| formula | symmetry | theory | result |
|---|---|---|---|
| monoclinic HgBi2P2 | C2/m | HSE06 with spin-orbit coupling | E_g (HSE06+SOC) 0.00 eV; E_inv (HSE06, negative for inverted bands) -0.18 eV |
| cubic CdPo | F-43m | HSE06 with spin-orbit coupling | E_g (HSE06+SOC) 0.00 eV; E_inv (HSE06, negative for inverted bands) -0.75 eV |
| orthorhombic Li2BaPb | Pmmn | HSE06 with spin-orbit coupling | E_g (HSE06+SOC) 0.00 eV; E_inv (HSE06, negative for inverted bands) 0.32 eV; topological bandgap E_g,topo (HSE06) 0.00 eV |